Within Tersoff (force field), ordered Si₀.₅Ge₀.₅ (Pmma) is found to have a cell volume (8 atoms) of 170.2 Å³ and a volume per atom of 21.28 Å³.
Sc₃ZnC₄ (Immm) was studied in r2SCAN, where its cell volume (16 atoms) equals 186.9 Å³ and its volume per atom equals 11.68 Å³.
Ni₄AuCuSn₂ (R3̄m) was studied in PBEsol, where its cell volume (hexagonal axes, Z = 3) equals 325.0 Å³.
Within MACE-MPA-0 (machine-learned potential), Sc2GeO2 (I4/mmm) is found to have a cell volume of 160.1 Å³, a number of atoms in the cell of 10 and a volume per atom of 16.01 Å³.